Simulation summary

| Compound | Space group | Case | Functional | Remark | Result |
|---|---|---|---|---|---|
| MoV2Se4Te2 | P-6m2, #187 | - | DFT-HSE06 | - | density of states N(E) averaged over approximately E_F ± 0.2 eV 0.124 states/eV per atom; spin polarization near the Fermi level 14.50 %; highest spin magnetic moment among all atomic sites 1.365 μ_B |
| Sc6BS5 | C2/m | - | DFT-r2SCAN | - | G 71.5 GPa; elastic modulus (E) 174 GPa; Poisson's ratio 0.21; theoretical density 3.51 g/cm3; inverse volume compressibility 102 GPa; universal anisotropy index A^U 0.25 |
| Pt6Ba2BSb | R-3m, #166 | neutral barium vacancy, 30-atom cell, chemical potentials of the pure elements | DFT-HSE06 | doubtful: it includes the strain energy of another functional's geometry | ΔE_f 3.8 eV |
| PdNiSi | P-62m, #189 | - | PBEsol+DMFT at 600 K with a fixed double counting, paramagnetic | - | E_g (DMFT, paramagnetic) 0.0 eV; mass renormalisation factor within DMFT 1.09; coefficient of the T-linear electronic heat capacity per formula unit in DMFT 1.9 mJ/(mol K²); largest instantaneous local magnetic moment along one axis from DMFT 0.94 μ_B; largest dynamically screened local magnetic moment along a single axis in the paramagnetic phase (DMFT) 0.00 μ_B |